First-principles data

With r²SCAN+rVV10, we obtain for rhombohedral Rb₂Ge₂O₃ in R-3m a volume of the conventional unit cell (hexagonal axes, Z = 3) of 420.6 Å³.

Calculations on rhombohedral Cd₇S₂Se₂Te₃ in R3m with Stillinger-Weber (force field) yield a conventional cell volume (hexagonal axes) of 1233 Å³ and a number of atoms in the cell of 42.

Calculations on monoclinic Cs₂BaPb₂Te₄ in C2/m with PET-OMat-S (machine-learned potential) yield a volume of the conventional unit cell (Z = 2) of 836.8 Å³.

Calculations on tetragonal RbMnBi in P4/nmm with CHGNet 0.3.0 (machine-learned potential) yield a volume of the conventional unit cell (Z = 2) of 218.2 Å³.

Calculations on orthorhombic Sr₂Mg₃S₅ in Pmn2₁ with DFT (r2SCAN) yield a volume of the unit cell of 1972 Å³, a number of atoms in the cell of 80 and a volume per atom of 24.65 Å³.

Calculations on orthorhombic Ca₃Zn₄ in Immm with DFT (PBEsol) yield a conventional cell volume of 327.9 Å³, a number of atoms in the cell of 14 and a volume per atom of 23.42 Å³.

With DFT (r2SCAN), we obtain for Sc2Rh4Ga3 in C2/m a conventional cell volume (18 atoms) of 272.0 Å³ and a volume per atom of 15.11 Å³.

Calculations on tetragonal MgF₂ in I4/mmm with hybrid DFT (HSE06) yield a unit cell volume of 454.6 Å³ and a number of atoms in the cell of 24.

With DFT (PBE), we obtain for trigonal Si₂GeSn in P3m1 a unit cell volume of 99.78 Å³ and a number of atoms in the cell of 4.

Calculations on trigonal TaAsS₂ in P-3m1 with DFT (r2SCAN) yield a unit cell volume of 173.7 Å³ and a number of atoms in the cell of 8.

With PET-OMat-S (machine-learned potential), we obtain for MgHgZn2S4 in I-42m a cell volume (16 atoms) of 359.1 Å³ and a volume per atom of 22.44 Å³.

With DFT (r2SCAN), we obtain for PrMo6S8 in R-3 a cell volume (hexagonal axes, 45 atoms) of 840.6 Å³.

With DFT (PBE), we obtain for CaLa2MnO6 in P21/c a volume of the conventional unit cell of 266.6 Å³ and a number of atoms in the cell of 20.

With DFT (r2SCAN), we obtain for Rb2ZnSiTe4 in I-42m a volume of the conventional unit cell of 549.9 Å³ and a number of atoms in the cell of 16.

With MACE-MPA-0 (machine-learned potential), we obtain for tetragonal Ag₅AuCu₂ in I4/mmm a volume of the unit cell (Z = 2) of 265.4 Å³.

Calculations on tetragonal Pb₂ZrSnO₆ in I4mm with DFT (LDA) yield a cell volume V (Z = 2) of 273.3 Å³.

Calculations on rhombohedral K₃NiF₆ in R-3m with r²SCAN+U yield a unit-cell volume (hexagonal axes) of 509.7 Å³ and a number of formula units Z of 3.

Calculations on orthorhombic Ti₂GeSi₃ in Pmmn with DFT (r2SCAN) yield a volume of the unit cell of 175.8 Å³ and a number of formula units Z of 2.

Calculations on monoclinic LaVO₄ with vdW-DF-cx yield a volume of the unit cell (24 atoms) of 328.6 Å³.

With PET-OMat-S (machine-learned potential), we obtain for orthorhombic RhNiCuAl₃ in Amm2 a unit cell volume (12 atoms) of 155.6 Å³.

Calculations on L12 TiPd₃ in Pm-3m with WC yield a unit cell volume of 57.98 Å³ and a number of atoms in the cell of 4.

Calculations on orthorhombic Lu₄SiGeS₂ in Cmmm with PET-MAD-S 1.6 (machine-learned potential) yield a unit cell volume of 340.8 Å³ and a number of formula units Z of 2.

With DFT (PBEsol), we obtain for hexagonal ScAgSn in P-62m a unit cell volume (Z = 3) of 185.9 Å³ and a volume per atom of 20.66 Å³.

With DFT (r2SCAN), we obtain for RuSe2 in Pa-3 a volume of the conventional unit cell of 212.9 Å³, a number of formula units Z of 4 and a volume per atom of 17.74 Å³.